formula, symmetry, functional, result
GeSi5, Fmm2, GFN1-xTB (tight binding), volume of the unit cell 1127 Å³; number of atoms in the cell 48; volume per atom 23.49 Å³
L12-ordered AgCu3, -, EAM (force field), volume of the unit cell 54.16 Å³; number of atoms in the cell 4
Ge3N4W, P6_3/mmc, r2SCAN, volume of the unit cell 235.2 Å³; number of atoms in the cell 16
CsGa2KS4, I422, r²SCAN-L, volume of the unit cell 410.0 Å³; number of formula units Z 2
CsAlS2, C2/c, PBEsol, volume of the unit cell (16 atoms) 480.7 Å³
CuHfTi, Cmmm, HSE06, volume of the unit cell (12 atoms) 206.6 Å³
BGaP2, Cmmm, PBEsol, volume of the unit cell 262.4 Å³; number of formula units Z 4
MgLi2SiSe4, I-42m, PBEsol, volume of the unit cell 369.0 Å³; number of atoms in the cell 16
CsGaTe2, P4_2/m, r2SCAN, volume of the unit cell 443.7 Å³; number of formula units Z 2; volume per atom 55.46 Å³
IrSn2, C2/m, r2SCAN, volume of the unit cell (Z = 4) 249.3 Å³
CoFeMn2, Amm2, r2SCAN, volume of the unit cell (Z = 4) 162.8 Å³; volume per atom 10.18 Å³
BHfNi, Pnma, r2SCAN, volume of the unit cell 142.3 Å³; number of formula units Z 4; volume per atom 11.86 Å³